We ran r2SCAN on Cu2B2SSe3 in C2 and found that its electron effective mass is 0.43 m_e.

When Ta2FeCu in P4/mmm is calculated with PBEsol+SOC, the computed band gap is 0.0 eV.